Calculated properties

crystal  space group  case  method  remark  result
Zn2OSe  I-42d, tetragonal  CB electrons  HSE06 with spin–orbit coupling  -  Seebeck coefficient at 600 K (doping 1e+18 per cm³) -348 μV/K; Seebeck coefficient at 600 K (doping 1e+19 per cm³) -165 μV/K; Seebeck coefficient at 600 K (doping 1e+20 per cm³) -50 μV/K
InTeSe3  P21/m, monoclinic  CB electrons  HSE06 with spin–orbit coupling  -  Seebeck coefficient at 600 K (doping 1e+18 per cm³) 6 μV/K; Seebeck coefficient at 600 K (doping 1e+19 per cm³) 6 μV/K; Seebeck coefficient at 600 K (doping 1e+20 per cm³) 4 μV/K; Seebeck coefficient at 600 K (doping 1e+21 per cm³) -7 μV/K
BaMg2P2  P-3m1  holes  r²SCAN with spin–orbit coupling  -  Seebeck coefficient at 600 K (doping 1e+18 per cm³) 678 μV/K; Seebeck coefficient at 600 K (doping 1e+19 per cm³) 480 μV/K; Seebeck coefficient at 600 K (doping 1e+20 per cm³) 288 μV/K; Seebeck coefficient at 600 K (doping 1e+21 per cm³) 125 μV/K
La2Hf2O5S2  I4/mmm  electrons  r²SCAN with spin–orbit coupling  -  Seebeck coefficient at 600 K (doping 1e+18 per cm³) -551 μV/K; Seebeck coefficient at 600 K (doping 1e+19 per cm³) -352 μV/K; Seebeck coefficient at 600 K (doping 1e+20 per cm³) -156 μV/K
CsCl-type HfOs  -  CB electrons  r²SCAN with spin–orbit coupling  The undoped crystal's own electrons and holes change the coefficient by 10 μV/K or more up to 10²¹ per cm³ at 300 K, up to 10²¹ at 600 K and up to 10²¹ at 900 K, and the second set's often at heavier doping and lower temperature too. Those values, of which some even have their sign reversed, hang on the overlap, and on giving electrons and holes the same relaxation time. HSE06 gives these bands no gap  Seebeck coefficient at 600 K (doping 1e+18 per cm³) 9 μV/K; Seebeck coefficient at 600 K (doping 1e+19 per cm³) 9 μV/K; Seebeck coefficient at 600 K (doping 1e+20 per cm³) 9 μV/K; Seebeck coefficient at 600 K (doping 1e+21 per cm³) 7 μV/K
CeHf3O8  P1, triclinic  CB electrons  HSE06 with spin–orbit coupling  The electrons are so heavy that they may hop rather than move in bands, which the calculation assumes  Seebeck coefficient at 600 K (doping 1e+18 per cm³) -872 μV/K; Seebeck coefficient at 600 K (doping 1e+19 per cm³) -673 μV/K; Seebeck coefficient at 600 K (doping 1e+20 per cm³) -475 μV/K; Seebeck coefficient at 600 K (doping 1e+21 per cm³) -275 μV/K
Ba4Ta2WO12  R3m, rhombohedral  hole carriers  HSE06 with spin–orbit coupling  -  Seebeck coefficient at 600 K (doping 1e+18 per cm³) 827 μV/K; Seebeck coefficient at 600 K (doping 1e+19 per cm³) 629 μV/K; Seebeck coefficient at 600 K (doping 1e+20 per cm³) 430 μV/K; Seebeck coefficient at 600 K (doping 1e+21 per cm³) 232 μV/K
sulvanite Cu3NbS4  P-43m  electrons  r²SCAN with spin–orbit coupling  -  Seebeck coefficient at 600 K (doping 1e+18 per cm³) -709 μV/K; Seebeck coefficient at 600 K (doping 1e+19 per cm³) -510 μV/K; Seebeck coefficient at 600 K (doping 1e+20 per cm³) -314 μV/K; Seebeck coefficient at 600 K (doping 1e+21 per cm³) -132 μV/K